Sr3CaO8 (P2) / MS2 (remark: doubtful: it includes the strain energy of another functional's geometry) / formation energy referenced to the C2/c phases of SrO<sub>2</sub> and CaO<sub>2</sub>: 12.22 meV atom⁻¹
Ba2 Ni1 O6 Ru1 (Fm-3m) / r2SCAN+U / logarithmic volume derivative of the magnetic moment: 0.01 / modulus of hydrostatic compression: 142 GPa